DFT results

r²SCAN gives La2Rh3CuGe4 (P-4m2) an energy above hull of 63 meV/atom, a cohesive energy of 5.17 eV/atom, a states at Fermi level of 0.63 per eV per atom, an unenhanced Sommerfeld coefficient of 14.8 mJ/(mol K²) and a density of 8.38 g/cm³.
r²SCAN gives Ca3Pd6Ga2 (Im-3m) an energy above hull of 18 meV/atom, a cohesive energy of 4.09 eV/atom, a states at Fermi level of 0.39 per eV per atom, an unenhanced Sommerfeld coefficient of 10.1 mJ/(mol K²) and a density of 6.94 g/cm³.